Computed values

zinc-blende ZnSe was studied in r2SCAN, where its unit cell volume (Z = 4) equals 181.9 Å³.
Within SevenNet-0 (machine-learned potential), Nb11Fe (space group Immm) is found to have a unit cell volume (24 atoms) of 425.4 Å³.
Rb2IrBr5 (space group P4/mmm) was studied in MACE-MPA-0 (machine-learned potential), where its unit cell volume equals 296.4 Å³, its number of formula units Z equals 1 and its volume per atom equals 37.04 Å³.
Co₃Fe₆Si₂Ge (space group No. 12) was studied in PBEsol (remark: doubtful: it relaxed to a cell whose proportions differ from the given one's by over 8%), where its unit cell volume equals 261.8 Å³ and its number of formula units Z equals 2.